First-principles data

DFT-PBE gives C15 CeOs2 a magnetic moment of 0.00 μB per formula unit.

r2SCAN+U gives Cu2Au2TiO4 (P21) a magnetic moment of 0.05 μB per formula unit.

r2SCAN+U predicts that molysite (Cl3Fe) (R-3) has a magnetic moment of 0.00 μB per formula unit.

r2SCAN+rVV10 gives Cu8Ge3 (P21/m) a magnetic moment of 0.00 μB per formula unit.

r2SCANh predicts that LuO2Tl (R-3m) has a magnetic moment of 0.00 μB per formula unit.

DFT (r2SCAN) predicts that Fe2GeMn (Cmcm) has a magnetic moment of 8.31 μB per formula unit.

r2SCAN+rVV10 predicts that I5MgMn (Cm) has a magnetic moment of 4.00 μB per formula unit.

DFT-PBEsol gives Ir2Ni2Pt (I4/mmm) a magnetic moment of 0.00 μB per formula unit.

r2SCAN+rVV10 gives Ag3Co3Sb4 (Pm) (remark: the magnetic order is undecided) a magnetic moment of 0.03 μB per formula unit.

DFT-PBE predicts that RuSbSc (Pnma) has a magnetic moment of 0.00 μB per formula unit.

DFT-PBEsol predicts that AlCoCuRu (P4mm) (remark: another spin order may be lower) has a magnetic moment of 1.60 μB per formula unit.

r2SCAN+U predicts that Mg3O4V (Pm-3m) has a magnetic moment of 0.00 μB per formula unit.

DFT (r2SCAN) predicts that AuBiCeSb (Pmm2) (remark: another spin order may be lower) has a magnetic moment of 0.80 μB per formula unit.

hybrid DFT (HSE06) predicts that NbV7O8 (Cmm2) has a magnetic moment of 0.00 μB per formula unit.

DFT (r2SCAN) predicts that InSi2SrTi (P21/m) has a magnetic moment of 0.00 μB per formula unit.

DFT (r2SCAN) predicts that FeIr5 (C2/m) has a magnetic moment of 0.00 μB per formula unit.